{"formula": "Sn2CN4", "sg": "Aea2", "xc": "r2SCAN", "lowest Γ-point phonon frequency excluding acoustic modes (imaginary reported as negative) [cm^-1]": 39.17, "mean clamped-ion dielectric constant": 4.056, "orientationally averaged refractive index in the long-wavelength limit": 2.014}
{"formula": "bismuth trisulfide", "sg": "P63mc", "xc": "rev-vdW-DF2", "barrier height for layer gliding [meV Å⁻²]": 1.95, "energy barrier for interlayer sliding at the more resistant gap if two exist [meV Å⁻²]": 1.95}
{"formula": "Zn4SnSiO8", "sg": "F-43m", "xc": "r2SCAN", "electron band mass [mₑ]": 0.27}
{"formula": "RbMn(CN)3", "sg": "P21/c", "case": "N 1s core level", "xc": "HSE06", "E_B referred to the valence-band maximum (VBM) [eV]": 396.50}